DFT results

When Cu5Au in C2/m, No. 12 is calculated with PBEsol (remark: doubtful), the lattice constant b is 7.831 Å.